Computed values

crystal	symmetry	functional	HSE06 volume at 300 K including vibrational effects [Å3/atom]	proportion of the positive thermal expansion contribution cancelled by negative-Grüneisen phonons at 300 K in HSE06 [%]
La3YO6	R-3	first-order quasi-harmonic phonons in HSE06 (with r2SCAN's k-mesh correction)	17.54	2